Simulation summary

DFT-LDA gives CoNiSn2 (P4/mmm) a unit cell volume of 59.22 Å³, a number of formula units Z of 1 and a volume per atom of 14.81 Å³. r²SCAN predicts that argentic fluoride (AgF$_2$) (I4/mcm, no. 140) has a unit cell volume (Z = 8) of 331.7 Å³. r²SCAN gives TiP-type HfP (P63/mmc) a unit cell volume of 143.7 Å³, a number of formula units Z of 4 and a volume per atom of 17.96 Å³. PET-OMAD-S+D3(BJ) (machine-learned potential) gives Sn$_3$S$_5$Se (P3m1, no. 156) a unit cell volume (9 atoms) of 192.9 Å³ and a volume per atom of 21.43 Å³. r2SCAN+rVV10 predicts that Cs$_2$Sc$_4$S$_5$ (P-1, no. 2) has a unit cell volume of 1044 Å³, a number of formula units Z of 3 and a volume per atom of 31.63 Å³. HSE gives Ge$_6$O (P-31m, no. 162) a unit cell volume of 121.4 Å³, a number of atoms in the cell of 7 and a volume per atom of 17.34 Å³. SevenNet-0 (machine-learned potential) predicts that ordered CuGaSe$_{1.5}$S$_{0.5}$ (I4/mmm, no. 139) has a unit cell volume (16 atoms) of 291.6 Å³. r²SCAN predicts that Ba$_4$Ag$_3$Si$_{20}$ (Pm-3n, no. 223) has a unit cell volume (54 atoms) of 1160 Å³. r²SCAN gives Co$_7$Ga (P-6m2, no. 187) a unit cell volume (8 atoms) of 88.24 Å³. EAM (force field) predicts that Zr3Ni (Cmcm) (remark: doubtful: it relaxed to a cell whose proportions differ from the given one's by over 8%) has a unit cell volume (16 atoms) of 308.2 Å³. HSE predicts that Fe$_8$Co$_4$SiGe$_3$ (P-43m, no. 215) (remark: doubtful) has a unit cell volume of 192.9 Å³, a number of formula units Z of 1 and a volume per atom of 12.06 Å³. MACE-MPA-0+D3(BJ) (machine-learned potential) gives Hg2SnSe4 (I-4) a unit cell volume (Z = 2) of 395.0 Å³. SCAN+rVV10 gives HP1-silicon(IV) sulfide (P2$_1$/c, no. 14) a unit cell volume (12 atoms) of 274.9 Å³. revPBE predicts that Al2Cu (P-3m1) has a unit cell volume of 44.79 Å³ and a number of atoms in the cell of 3. HSE12s predicts that Au$_8$Sn (I4/mmm, no. 139) has a unit cell volume of 326.9 Å³, a number of atoms in the cell of 18 and a volume per atom of 18.16 Å³. r²SCAN gives Ti$_2$Mn$_2$VNiAl$_2$ (P-4m2, no. 115) a unit cell volume of 112.6 Å³ and a number of atoms in the cell of 8. GGA-PBEsol gives Rb$_2$SeCl$_4$IBr (I4mm, no. 107) a unit cell volume of 552.9 Å³, a number of atoms in the cell of 18 and a volume per atom of 30.72 Å³. r²SCAN gives bismuth oxysulphide (Bi$_2$O$_2$S) (Pnnm, no. 58) a unit cell volume (10 atoms) of 180.9 Å³. r2SCANh gives c-boron nitride a unit cell volume (8 atoms) of 46.72 Å³. HSE predicts that Sn3PtS7Te (R3m) has a unit cell volume (hexagonal axes, Z = 3) of 871.8 Å³. SevenNet-l3i5+D3(BJ) (machine-learned potential) gives YScAl$_3$N$_5$ (Imm2, no. 44) a unit cell volume (20 atoms) of 205.9 Å³. r²SCAN predicts that Gd$_4$N$_2$Se$_3$ (C2/m, no. 12) has a unit cell volume (18 atoms) of 425.0 Å³. SevenNet-l3i5 (machine-learned potential) predicts that Cs2PbSnBr6 (I4/mmm) has a unit cell volume (Z = 2) of 844.9 Å³. r2SCAN+rVV10 gives Cs3Hf2P5S18 (Cc) a unit cell volume (112 atoms) of 3125 Å³ and a volume per atom of 27.90 Å³. PET-OMat-S (machine-learned potential) predicts that wurtzite cadmium(II) selenide has a unit cell volume (Z = 2) of 119.6 Å³. r²SCAN predicts that Ba$_3$BiN (Pm-3m, no. 221) has a unit cell volume (Z = 1) of 170.7 Å³ and a volume per atom of 34.14 Å³. r2SCAN+rVV10 gives KMnTe2 (I-4m2) a unit cell volume of 261.7 Å³ and a number of atoms in the cell of 8. HSE predicts that Nb3Co4Ge2Si2 (Immm) has a unit cell volume of 287.9 Å³, a number of formula units Z of 2 and a volume per atom of 13.09 Å³. PET-OMAD-S (machine-learned potential) predicts that Sn$_5$Sb (Cm, no. 8) has a unit cell volume (12 atoms) of 324.9 Å³. r2SCAN+D4 predicts that iodic anhydride (I$_2$O$_5$) (Cmc2$_1$, no. 36) has a unit cell volume (Z = 4) of 446.0 Å³. vdW-DF3-opt2 gives HfO2 (Pca21) a unit cell volume of 132.8 Å³ and a number of formula units Z of 4. GGA-PBEsol gives ScYAlN$_3$ (P-3m1, no. 164) a unit cell volume of 134.8 Å³, a number of atoms in the cell of 12 and a volume per atom of 11.24 Å³.